Calculated properties

1. AuInGa (F-43m): DFT-r2SCAN energy above hull 33 meV/atom, cohesive energy 3.12 eV/atom, states at Fermi level 0.30 per eV per atom, unenhanced Sommerfeld coefficient 2.16 mJ/(mol K²), density 9.83 g/cm³, formation energy with spin-orbit coupling -0.257 eV/atom